Simulation summary

With LDA, we obtain for Zr₂Mg₈As₃Se₇ in R3m, No. 160 a theoretical density of 4.90 g/cm3 and a density of states at the Fermi level of 0.13 per eV per atom.